{"formula": "BeCaPH", "sg": "#156", "xc": "r²SCAN", "hole mass (in the ab plane) [m_e]": 0.44, "hole mass (along c) [m_e]": 0.55}
{"formula": "C11H16N2O3", "sg": "P-1", "xc": "r2SCAN+rVV10", "hole mass (along [1−10]) [m_e]": 1.3}
{"formula": "C₁₅H₈ClFO₂", "sg": "#2", "xc": "r2SCAN+rVV10", "hole mass (at 19° from the normal to the ac plane) [m_e]": 3.5, "hole mass (at 17° from a) [m_e]": 5.1}
{"formula": "PbInIO6", "sg": "P312", "xc": "r²SCAN", "hole mass (in the ab plane) [m_e]": 0.84, "hole mass (along c) [m_e]": 0.62}
{"formula": "Mn3O4", "sg": "I41/amd", "xc": "r2SCAN+U", "hole mass (in the ab plane) [m_e]": 6.8, "hole mass (along c) [m_e]": 1.6}
{"formula": "Ge(SO₄)₂ (germanium(IV) sulfate)", "sg": "#15", "xc": "r2SCAN+rVV10", "hole mass (at 20° from a) [m_e]": 7.3, "hole mass (along b) [m_e]": 16, "hole mass (at 20° from the normal to the ab plane) [m_e]": 28}
{"formula": "Cu₂CaF₆", "sg": "#12", "xc": "r²SCAN", "hole mass (at 4° from [10−1]) [m_e]": 18, "hole mass (along b) [m_e]": 22}